Q: What does DFT (r2SCAN) give for Y2RhSn4 (Amm2)?
A: The reflectance (450 nm) is 50 %, the reflectance (550 nm) is 52 %, the reflectance (633 nm) is 52 % and the reflectance (650 nm) is 52 %.

Task: estimate the DFT (r2SCAN) result for Zr4Fe3Ru (P4/mmm).
Answer: resistivity times mean free path along worst axis 44.3 ×10⁻¹⁶ Ω m²

Q: What does r2SCAN+rVV10 give for Sc3AsTe3 (P63/m)?
A: The vibrational free energy (50 K) is 27 meV/atom, the vibrational free energy (100 K) is 22 meV/atom, the vibrational free energy (200 K) is 0.0 meV/atom, the vibrational free energy (298 K) is -33 meV/atom, the vibrational free energy (600 K) is -177 meV/atom and the vibrational free energy (1000 K) is -428 meV/atom.

Q: What does r2SCAN+rVV10 give for (NH4)2SrFe(CN)6 (P21/c)?
A: The energy above hull is 107 meV/atom, the cohesive energy is 4.84 eV/atom and the density is 1.89 g/cm³.

Q: What does DFT (r2SCAN) give for Cs3AmSb2O6 (P-3m1)?
A: The hole mass (in the ab plane) is 8.7 m_e and the hole mass (along c) is 50 m_e.

Q: What does r2SCAN+U give for Fe2ZrF8 (C2/m)?
A: The elastic constant (C11) is 126 GPa, the elastic constant (C12) is 33.6 GPa, the elastic constant (C13) is 51.9 GPa, the elastic constant (C22) is 166 GPa, the elastic constant (C23) is 33.0 GPa and the elastic constant (C33) is 100 GPa.

Task: estimate the r2SCAN+rVV10 result for Sr4YSe5 (I4/m).
Answer: permittivity at 633 nm (ε1) 3.2 and permittivity at 633 nm (ε2) 0.31

Task: estimate the r2SCAN+rVV10 result for Tl2Ba2S3 (C2/m).
Answer: electron density of states mass 0.78 m_e, effective density of conduction states at 300 K 1.7e+19 per cm³, distance to the next conduction band 0.64 eV, hole mass 0.58 m_e, hole density of states mass 0.67 m_e and effective density of valence states at 300 K 1.4e+19 per cm³

Q: What does r2SCAN+rVV10 give for an orthorhombic KO (110)/tetragonal CuInSe2 (110) junction?
A: The work of separation is 0.723 J/m², the shortest distance across is 2.11 Å and the interface dipole is -2.15 eV.

Task: estimate the r2SCAN and HSE06 result for RhRuF6 (R-3).
Answer: static dielectric constant 5.3

Q: What does MACE-MPA-0 (machine-learned potential) give for Pd5Ni7 (Cmmm)?
A: The bulk modulus is 180 GPa.

Q: What does Stillinger-Weber (force field) give for CdZn5S4Se2 (P3m1)?
A: The bulk modulus is 81 GPa.